DFT results

r²SCAN run on Li2NaPb (space group Fm-3m) finished: unit-cell volume (16 atoms) = 341.4 Å³
r2SCAN+rVV10 run on RbHCl2 (space group I4/mcm) finished: unit cell volume (16 atoms) = 404.3 Å³
GGA-PBEsol run on Ba4Al4P4ON (space group Cmmm) finished: volume of the conventional unit cell (28 atoms) = 666.5 Å³
r²SCAN run on ordered CdS0.25Se0.25Te0.5 (space group P3m1) finished: unit-cell volume = 248.2 Å³, number of atoms in the cell = 8
GGA-PBEsol run on Ag6AsPO8 (space group R3) finished: unit-cell volume (hexagonal axes, Z = 3) = 663.4 Å³, volume per atom = 13.82 Å³
r2SCAN+rVV10 run on Ca4S3 (space group R-3m) finished: volume of the conventional unit cell (hexagonal axes, 21 atoms) = 540.8 Å³
GGA-PBE run on gamma''-Ni3Nb (space group I4/mmm) finished: volume of the unit cell (8 atoms) = 99.05 Å³
GGA-PBE run on WVC2 (space group P-4m2) finished: unit-cell volume (Z = 1) = 49.11 Å³
r²SCAN run on KNaPtAs2 (space group P2_1/c) finished: cell volume (Z = 4) = 433.6 Å³, volume per atom = 21.68 Å³
r²SCAN run on Ni2ZrGe (space group P21/c) finished: volume of the conventional unit cell = 228.2 Å³, number of formula units Z = 4, volume per atom = 14.26 Å³
PW91 run on Pt (space group Fm-3m) finished: unit-cell volume (4 atoms) = 62.76 Å³
GGA-PBE run on NaLiTa2O6 (space group Cmmm) finished: cell volume (20 atoms) = 238.9 Å³, volume per atom = 11.94 Å³
r²SCAN run on Re2Al3Ge (space group P4mm) finished: unit cell volume = 85.68 Å³, number of formula units Z = 1
r2SCANh run on La7Ag8ScO16 (space group P-1) finished: unit cell volume (Z = 1) = 594.9 Å³, volume per atom = 18.59 Å³
HSE06 run on Eu2Zn2GeSn (space group P-6m2) (remark: doubtful: it relaxed to a cell whose proportions differ from the given one's by over 8%) finished: volume of the unit cell = 154.9 Å³, number of formula units Z = 1
r2SCAN+rVV10 run on La6GeS3Cl2 (space group C2/m) finished: conventional cell volume = 629.8 Å³, number of formula units Z = 2
GGA-PBE run on Sr2RuFeO6 (space group Fm-3m) (remark: not the ground state) finished: conventional cell volume = 490.9 Å³, number of formula units Z = 4
GGA-PBEsol run on OsTeSe (space group P2/m) finished: unit cell volume = 123.4 Å³, number of atoms in the cell = 6
GGA-PBE run on Ga2AlAs3 (space group Cc) finished: unit-cell volume (Z = 4) = 572.3 Å³
r2SCAN+rVV10 run on In2Ge2Te5 (space group Pm) finished: unit-cell volume (Z = 1) = 327.1 Å³
r2SCAN+U run on NaGaCr2O4 (space group R3m) finished: cell volume V (hexagonal axes) = 2141 Å³, number of formula units Z = 24, volume per atom = 11.15 Å³
r²SCAN run on fluorite-type ScH2 (space group Fm-3m) finished: volume of the unit cell = 108.0 Å³, number of atoms in the cell = 12
r²SCAN run on KPuN2 (space group R-3m) finished: conventional cell volume (hexagonal axes, 12 atoms) = 202.6 Å³, volume per atom = 16.88 Å³
r²SCAN run on LaIrSn5 (space group P4/mmm) finished: volume of the conventional unit cell (7 atoms) = 174.0 Å³, volume per atom = 24.85 Å³